Sc3Au2Zn4 (C2/m) by r²SCAN → energy of formation -0.58 eV per atom
MgNiO(BO3) (Pnma) by r²SCAN+U → energy of formation -2.22 eV per atom
GaPdNi2 (P4/mmm) by r²SCAN → energy of formation -0.30 eV per atom
AlAs (Cmcm) by RPA@r²SCAN (remark: doubtful: it includes the strain energy of another functional's geometry) → energy of formation -0.28 eV per atom [measured: AlAs (F-43m): formation enthalpy = -116.32 kJ/mol (298.15 K)]